[PBEsol] VMo4Sn [Cmmm]: unit cell volume (Z = 2) = 187.5 Å³
[r2SCAN] trigonal MgAs2O6 [#162]: unit cell volume = 89.46 Å³, number of formula units Z = 1
[PBEsol] monoclinic Cu3Ni8 [#12]: volume of the conventional unit cell = 233.3 Å³, number of atoms in the cell = 22
[PBEsol] monoclinic TaSi6CGe6 [#8]: cell volume (Z = 2) = 548.3 Å³, volume per atom = 19.58 Å³
[PBEsol] VNb4N5 [P-6m2]: unit cell volume = 102.3 Å³, number of atoms in the cell = 10
[Tersoff (force field)] Ge7Si [Cm]: conventional cell volume = 356.4 Å³, number of atoms in the cell = 16
[BEEF-vdW] NiNbVO6 [P1]: unit cell volume = 108.9 Å³, number of formula units Z = 1
[PET-OMat-S (machine-learned potential)] tetragonal Cd4CuPd5 [#123]: conventional cell volume (10 atoms) = 167.5 Å³